{"formula": "K2SeCl4I2", "sg": "I4/mmm", "xc": "PET-OMat-S (machine-learned potential)", "volume of the conventional unit cell (Z = 2) [Å³]": 613.4}
{"formula": "hexagonal PdTe", "xc": "AM05", "volume of the conventional unit cell [Å³]": 83.82, "number of formula units Z": 2}